DFT results

| Compound | Space group | System | Theory | Elastic strain energy [meV/atom] | σ (uniaxial, tension positive) [GPa] |
|---|---|---|---|---|---|
| Co5Ni | Cmmm, #65 | +1.6% axial strain along [100] at fixed cross-section | EAM (force field) | 2.058 | 3.357 |